| formula | space group | case | method | remark | result |
|---|---|---|---|---|---|
| tetragonal AlCaLaO$_4$ | I4mm, #107 | - | DFT (r2SCAN) | - | mean Bader basin volume (Ca) 11.6 Å³; mean Bader basin volume (La) 17.2 Å³; mean Bader basin volume (Al) 3.1 Å³; mean Bader basin volume (O) 13.2 Å³ |
| orthorhombic GeTe | Pnma, #62 | Te(3d) photoemission peak, reference: NiTe2, in space group 164 | DFT (r2SCAN) | - | binding energy from the valence band top 572.74 eV; binding energy shift 0.12 eV; initial state part of the shift -0.44 eV; screening part of the shift 0.56 eV |
| Sr2Ir3PdAs4 | P-4m2 | - | DFT (r2SCAN) | - | field gradient Vzz (Sr) -0.86 ×10²¹ V/m²; field gradient's asymmetry (Sr) 0.81; quadrupole coupling size (Sr) 6.38 MHz; highest NQR line (Sr) 1.00 MHz |
| orthorhombic Cu$_2$GeHgS$_2$Te$_2$ | Fmm2, #42 | - | hybrid DFT (HSE06) | - | calculated band gap 0.46 eV |
| I-42d CuInS2(110) on Pnma YF3(010) | - | - | r2SCAN+rVV10 | - | shortest distance across 2.13 Å |
| monoclinic MnO$_8$TaZr$_2$ | C2/m, #12 | at 600 kelvin | r2SCAN+U | - | frequency below which heat is carried in 100 nm grains (50%) 96 cm-1; frequency below which heat is carried in 100 nm grains (90%) 315 cm-1 |
| orthorhombic Ba$_5$SSe$_4$ | Immm, #71 | mobile electrons | HSE06+SOC | - | Seebeck coefficient at 300 K (doping 1e+18 per cm³) -493 μV/K; Seebeck coefficient at 300 K (doping 1e+19 per cm³) -298 μV/K; Seebeck coefficient at 300 K (doping 1e+20 per cm³) -122 μV/K; Seebeck coefficient at 300 K (doping 1e+21 per cm³) -32 μV/K |
| orthorhombic GeTe$_3$ | Pmm2, #25 | - | r2SCAN+rVV10 | - | colour CIELAB (L*) 87; colour CIELAB (a*) -4; colour CIELAB (b*) -6; colour CIELAB (C*) 7 |
| cubic GeIrV (1 0 0) | F$\bar{4}$3m, #216 | terminated by half a plane of Ir, with VGe beneath, from the bulk band edges | DFT (r2SCAN) | - | surface ionization energy 4.74 eV |
| cubic Ti$_3$V | Fm$\bar{3}$m, #225 | - | DFT (r2SCAN) | - | permittivity at 633 nm (ε1) 2.5; permittivity at 633 nm (ε2) 11 |
| interface of β-Al$_{0.5}$Ga$_{1.5}$O$_3$ with β-Al$_{1.5}$Ga$_{0.5}$O$_3$ grown on β-Al$_{1.5}$Ga$_{0.5}$O$_3$(001) | - | - | a dielectric-dependent hybrid+SOC | this method failed a lab check: barrier for holes | hole barrier from the first layer into the second 0.252 eV |
| trigonal Al$_3$CuSe | P$\bar{3}$m1, #164 | - | DFT (r2SCAN) | - | density 3.86 g/cm³; energy above competing phases 124 meV/atom; cohesive energy 3.78 eV/atom; states at Fermi level 0.35 per eV per atom |
| monoclinic MoS$_8$Ti$_2$Zr | P2/m, #10 | lattice parameters set to Ti$_2$ZrMoSe$_8$ values | PBEsol+DMFT | - | largest lasting moment of a d shell in the paramagnet 1.338 μB; largest instantaneous moment of a d shell 2.161 μB; mass enhancement of the quasiparticles 2.144 |
| ZnGa$_2$Se$_4$ (001) (I$\bar{4}$)/Si (100) (Fd$\bar{3}$m) junction, fit 2 | - | - | r2SCAN+rVV10 | - | shortest distance across 2.33 Å |
| Ta2CN | P-6m2 | (11-20) surface, 6.0 Å film | DFT-PBEsol | - | surface energy 3.18 J/m2 |
| rhombohedral Ac$_2$O$_6$PbSr | R3, #146 | - | DFT (r2SCAN) | - | energy above hull 49 meV/atom; cohesive energy 5.60 eV/atom; density 8.17 g/cm³; formation energy with spin-orbit coupling -2.704 eV/atom |